Calculated properties

Within r2SCAN meta-GGA, SnSrB2S6 (space group R-3) is found to have an rms displacement of Sr along c at 298 K of 0.115 Å, a r.m.s. amplitude of thermal vibration of Sr transverse to the c-axis at T = 298 K of 0.138 Å, an rms displacement of Sn along c at 298 K of 0.121 Å, a r.m.s. amplitude of thermal vibration of Sn transverse to the c-axis at T = 298 K of 0.097 Å, an rms displacement of B along c at 298 K of 0.129 Å and a r.m.s. amplitude of thermal vibration of B transverse to the c-axis at T = 298 K of 0.101 Å.
Within r2SCAN meta-GGA, CaPtB2O6 (space group R-3) is found to have an rms displacement of O along c at 298 K of 0.094 Å and a r.m.s. amplitude of thermal vibration of O transverse to the c-axis at T = 298 K of 0.072 Å.
W2AgErO8 (space group C2/m) was studied in r2SCAN meta-GGA, where its r.m.s. amplitude of vibration of tungsten parallel to the a axis at 298 K equals 0.067 Å, its root-mean-square displacement of tungsten atoms along b at 298 K equals 0.066 Å, its rms displacement of W along c at 298 K equals 0.065 Å, its r.m.s. amplitude of vibration of oxygen parallel to the a axis at 298 K equals 0.086 Å, its root-mean-square displacement of oxygen atoms along b at 298 K equals 0.090 Å and its rms displacement of O along c at 298 K equals 0.088 Å.
Within r²SCAN+rVV10, Mn3Cs2Te4 (space group Ibam) is found to have a r.m.s. amplitude of vibration of cesium parallel to the a axis at 298 K of 0.154 Å, a root-mean-square displacement of cesium atoms along b at 298 K of 0.151 Å, an rms displacement of Cs along c at 298 K of 0.159 Å, a r.m.s. amplitude of vibration of manganese parallel to the a axis at 298 K of 0.126 Å, a root-mean-square displacement of manganese atoms along b at 298 K of 0.127 Å and an rms displacement of Mn along c at 298 K of 0.134 Å.
Sn3SbF9 (space group Pbcm) was studied in r2SCAN meta-GGA, where its r.m.s. amplitude of vibration of fluorine parallel to the a axis at 298 K equals 0.207 Å, its root-mean-square displacement of fluorine atoms along b at 298 K equals 0.176 Å and its rms displacement of F along c at 298 K equals 0.188 Å.
BaCdP2O7 (space group P-1) was studied in r2SCAN meta-GGA, where its r.m.s. amplitude of vibration of barium parallel to the a axis at 298 K equals 0.108 Å, its root-mean-square displacement of barium atoms along b at 298 K equals 0.089 Å, its rms displacement of Ba along c at 298 K equals 0.092 Å, its r.m.s. amplitude of vibration of cadmium parallel to the a axis at 298 K equals 0.084 Å, its root-mean-square displacement of cadmium atoms along b at 298 K equals 0.139 Å and its rms displacement of Cd along c at 298 K equals 0.090 Å.
Within r2SCAN meta-GGA, BaTaF7 (space group P21/m) is found to have a r.m.s. amplitude of vibration of fluorine parallel to the a axis at 298 K of 0.142 Å, a root-mean-square displacement of fluorine atoms along b at 298 K of 0.152 Å and an rms displacement of F along c at 298 K of 0.147 Å.
BaLi2SiS4 (space group I-42m) was studied in r2SCAN meta-GGA, where its rms displacement of Li along c at 298 K equals 0.168 Å, its r.m.s. amplitude of thermal vibration of Li transverse to the c-axis at T = 298 K equals 0.136 Å, its rms displacement of Ba along c at 298 K equals 0.100 Å, its r.m.s. amplitude of thermal vibration of Ba transverse to the c-axis at T = 298 K equals 0.102 Å, its rms displacement of Si along c at 298 K equals 0.096 Å and its r.m.s. amplitude of thermal vibration of Si transverse to the c-axis at T = 298 K equals 0.087 Å.
Within r2SCAN meta-GGA, kappa-phase CoMo4Zr9 is found to have an rms displacement of Zr along c at 298 K of 0.084 Å, a r.m.s. amplitude of thermal vibration of Zr transverse to the c-axis at T = 298 K of 0.079 Å, an rms displacement of Mo along c at 298 K of 0.073 Å, a r.m.s. amplitude of thermal vibration of Mo transverse to the c-axis at T = 298 K of 0.071 Å, an rms displacement of Co along c at 298 K of 0.079 Å and a r.m.s. amplitude of thermal vibration of Co transverse to the c-axis at T = 298 K of 0.090 Å.
Zr3Y4O12 (space group P-1) was studied in r2SCAN meta-GGA, where its r.m.s. amplitude of vibration of yttrium parallel to the a axis at 298 K equals 0.065 Å, its root-mean-square displacement of yttrium atoms along b at 298 K equals 0.060 Å, its rms displacement of Y along c at 298 K equals 0.063 Å, its r.m.s. amplitude of vibration of zirconium parallel to the a axis at 298 K equals 0.057 Å, its root-mean-square displacement of zirconium atoms along b at 298 K equals 0.058 Å and its rms displacement of Zr along c at 298 K equals 0.066 Å.
Within r2SCAN meta-GGA, LaGaTeO6 (space group P-31c) is found to have an rms displacement of O along c at 298 K of 0.089 Å and a r.m.s. amplitude of thermal vibration of O transverse to the c-axis at T = 298 K of 0.085 Å.
ErCsS2 (space group R-3m) was studied in r²SCAN+rVV10, where its rms displacement of Cs along c at 298 K equals 0.111 Å, its r.m.s. amplitude of thermal vibration of Cs transverse to the c-axis at T = 298 K equals 0.127 Å, its rms displacement of Er along c at 298 K equals 0.089 Å, its r.m.s. amplitude of thermal vibration of Er transverse to the c-axis at T = 298 K equals 0.082 Å, its rms displacement of S along c at 298 K equals 0.090 Å and its r.m.s. amplitude of thermal vibration of S transverse to the c-axis at T = 298 K equals 0.090 Å.
Pt3MgO6 (space group Cmmm) was studied in r2SCAN meta-GGA, where its r.m.s. amplitude of vibration of oxygen parallel to the a axis at 298 K equals 0.065 Å, its root-mean-square displacement of oxygen atoms along b at 298 K equals 0.066 Å and its rms displacement of O along c at 298 K equals 0.068 Å.
Within r2SCAN meta-GGA, CsMgH3 (space group R-3m) is found to have an rms displacement of Cs along c at 298 K of 0.140 Å, a r.m.s. amplitude of thermal vibration of Cs transverse to the c-axis at T = 298 K of 0.122 Å, an rms displacement of Mg along c at 298 K of 0.097 Å, a r.m.s. amplitude of thermal vibration of Mg transverse to the c-axis at T = 298 K of 0.116 Å, an rms displacement of H along c at 298 K of 0.164 Å and a r.m.s. amplitude of thermal vibration of H transverse to the c-axis at T = 298 K of 0.171 Å.
Within r2SCAN meta-GGA, Eu2SiO3Cl2 (space group I4/m) is found to have an rms displacement of Eu along c at 298 K of 0.119 Å, a r.m.s. amplitude of thermal vibration of Eu transverse to the c-axis at T = 298 K of 0.094 Å, an rms displacement of Si along c at 298 K of 0.083 Å, a r.m.s. amplitude of thermal vibration of Si transverse to the c-axis at T = 298 K of 0.073 Å, an rms displacement of O along c at 298 K of 0.105 Å and a r.m.s. amplitude of thermal vibration of O transverse to the c-axis at T = 298 K of 0.096 Å.
Within r2SCAN meta-GGA, CdV2O6 (space group C2/m) is found to have a r.m.s. amplitude of vibration of cadmium parallel to the a axis at 298 K of 0.109 Å, a root-mean-square displacement of cadmium atoms along b at 298 K of 0.084 Å, an rms displacement of Cd along c at 298 K of 0.094 Å, a r.m.s. amplitude of vibration of vanadium parallel to the a axis at 298 K of 0.100 Å, a root-mean-square displacement of vanadium atoms along b at 298 K of 0.069 Å and an rms displacement of V along c at 298 K of 0.075 Å.
ZnP2 (zinc diphosphide) (space group Pna21) was studied in r2SCAN meta-GGA, where its r.m.s. amplitude of vibration of zinc parallel to the a axis at 298 K equals 0.089 Å, its root-mean-square displacement of zinc atoms along b at 298 K equals 0.091 Å, its rms displacement of Zn along c at 298 K equals 0.092 Å, its r.m.s. amplitude of vibration of phosphorus parallel to the a axis at 298 K equals 0.081 Å, its root-mean-square displacement of phosphorus atoms along b at 298 K equals 0.078 Å and its rms displacement of P along c at 298 K equals 0.079 Å.
RuBiTe (space group P21/c) was studied in r2SCAN meta-GGA, where its r.m.s. amplitude of vibration of bismuth parallel to the a axis at 298 K equals 0.070 Å, its root-mean-square displacement of bismuth atoms along b at 298 K equals 0.068 Å, its rms displacement of Bi along c at 298 K equals 0.071 Å, its r.m.s. amplitude of vibration of ruthenium parallel to the a axis at 298 K equals 0.061 Å, its root-mean-square displacement of ruthenium atoms along b at 298 K equals 0.059 Å and its rms displacement of Ru along c at 298 K equals 0.060 Å.
Ag2GeF6 (silver hexafluorogermanate) (space group P21/c) was studied in r2SCAN meta-GGA, where its r.m.s. amplitude of vibration of silver parallel to the a axis at 298 K equals 0.183 Å, its root-mean-square displacement of silver atoms along b at 298 K equals 0.205 Å, its rms displacement of Ag along c at 298 K equals 0.198 Å, its r.m.s. amplitude of vibration of germanium parallel to the a axis at 298 K equals 0.165 Å, its root-mean-square displacement of germanium atoms along b at 298 K equals 0.167 Å and its rms displacement of Ge along c at 298 K equals 0.167 Å.
Within r2SCAN meta-GGA, CuTmB5O10 (space group Ibam) is found to have a r.m.s. amplitude of vibration of thulium parallel to the a axis at 298 K of 0.080 Å, a root-mean-square displacement of thulium atoms along b at 298 K of 0.067 Å, an rms displacement of Tm along c at 298 K of 0.053 Å, a r.m.s. amplitude of vibration of copper parallel to the a axis at 298 K of 0.099 Å, a root-mean-square displacement of copper atoms along b at 298 K of 0.064 Å and an rms displacement of Cu along c at 298 K of 0.061 Å.
TiF4 (titanium(IV) fluoride) (space group C2/c) was studied in r²SCAN+rVV10, where its r.m.s. amplitude of vibration of titanium parallel to the a axis at 298 K equals 0.127 Å, its root-mean-square displacement of titanium atoms along b at 298 K equals 0.136 Å, its rms displacement of Ti along c at 298 K equals 0.106 Å, its r.m.s. amplitude of vibration of fluorine parallel to the a axis at 298 K equals 0.143 Å, its root-mean-square displacement of fluorine atoms along b at 298 K equals 0.161 Å and its rms displacement of F along c at 298 K equals 0.141 Å.
Within r²SCAN+U, ScVSbO6 (space group C2/c) is found to have a r.m.s. amplitude of vibration of antimony parallel to the a axis at 298 K of 0.052 Å, a root-mean-square displacement of antimony atoms along b at 298 K of 0.056 Å, an rms displacement of Sb along c at 298 K of 0.065 Å, a r.m.s. amplitude of vibration of oxygen parallel to the a axis at 298 K of 0.070 Å, a root-mean-square displacement of oxygen atoms along b at 298 K of 0.071 Å and an rms displacement of O along c at 298 K of 0.074 Å.
shimazakiite-4O (dicalcium diborate) was studied in r2SCAN meta-GGA, where its r.m.s. amplitude of vibration of oxygen parallel to the a axis at 298 K equals 0.110 Å, its root-mean-square displacement of oxygen atoms along b at 298 K equals 0.088 Å and its rms displacement of O along c at 298 K equals 0.086 Å.
Within r2SCAN meta-GGA, delafossite copper indium oxide is found to have an rms displacement of Cu along c at 298 K of 0.070 Å, a r.m.s. amplitude of thermal vibration of Cu transverse to the c-axis at T = 298 K of 0.129 Å, an rms displacement of In along c at 298 K of 0.090 Å, a r.m.s. amplitude of thermal vibration of In transverse to the c-axis at T = 298 K of 0.067 Å, an rms displacement of O along c at 298 K of 0.074 Å and a r.m.s. amplitude of thermal vibration of O transverse to the c-axis at T = 298 K of 0.085 Å.